First-principles data

Rb₄MgF₆ (No. 167) was studied in r²SCAN, where its heat capacity C_v at 50 K equals 82 J/(mol K), its heat capacity C_v at 100 K equals 161 J/(mol K), its heat capacity C_v at 200 K equals 230 J/(mol K), its heat capacity C_v at 298 K equals 252 J/(mol K), its heat capacity C_v at 600 K equals 268 J/(mol K) and its heat capacity C_v at 1000 K equals 272 J/(mol K).
Experiment gives Se (P3121) a heat capacity of 25.3 J/(mol K) (metallic). Within r²SCAN+rVV10, trigonal Se (P3121) is found to have a heat capacity C_v at 50 K of 11.0 J/(mol K), a heat capacity C_v at 100 K of 18.2 J/(mol K), a heat capacity C_v at 200 K of 22.8 J/(mol K), a heat capacity C_v at 298 K of 23.9 J/(mol K), a heat capacity C_v at 600 K of 24.7 J/(mol K) and a heat capacity C_v at 1000 K of 24.8 J/(mol K).
Within r²SCAN, TlPTeO5 (P-1) is found to have a heat capacity C_v at 50 K of 44.0 J/(mol K), a heat capacity C_v at 100 K of 76.8 J/(mol K), a heat capacity C_v at 200 K of 118.4 J/(mol K), a heat capacity C_v at 298 K of 144.0 J/(mol K), a heat capacity C_v at 600 K of 179.2 J/(mol K) and a heat capacity C_v at 1000 K of 191.2 J/(mol K).
AuCu3-type ScIn₃ was studied in r²SCAN, where its heat capacity C_v at 50 K equals 47.6 J/(mol K), its heat capacity C_v at 100 K equals 79.6 J/(mol K), its heat capacity C_v at 200 K equals 94.0 J/(mol K), its heat capacity C_v at 298 K equals 97.2 J/(mol K), its heat capacity C_v at 600 K equals 99.2 J/(mol K) and its heat capacity C_v at 1000 K equals 99.6 J/(mol K).